compound  space group  method  result
BaPd2Al5  Immm, orthorhombic  r2SCAN  ΔE_hull 0.0 meV/atom; cohesive energy 4.16 eV/atom; DOS at E_F 0.30 per eV per atom; unrenormalised electronic heat capacity coefficient 5.60 mJ/(mol K²); D_calc 5.07 g/cm³
La2ScPd9  P4/mmm, tetragonal  r2SCAN  ΔE_hull 9 meV/atom; cohesive energy 4.89 eV/atom; DOS at E_F 0.25 per eV per atom; unrenormalised electronic heat capacity coefficient 7.1 mJ/(mol K²); D_calc 10.08 g/cm³
Co5Ge3  Cmmm, orthorhombic  r2SCAN  ΔE_hull 97 meV/atom; cohesive energy 4.39 eV/atom; DOS at E_F 0.55 per eV per atom; unrenormalised electronic heat capacity coefficient 10.32 mJ/(mol K²); D_calc 9.22 g/cm³
SrEuNbVO6  P1, triclinic  r2SCAN+U  ΔE_hull 4 meV/atom; DOS at E_F 0.42 per eV per atom; unrenormalised electronic heat capacity coefficient 9.9 mJ/(mol K²); D_calc 6.43 g/cm³